DFT results

When cubic perovskite CsHgF3 (Pm-3m) is calculated with r2SCAN, the unit cell volume (5 atoms) is 97.15 Å³.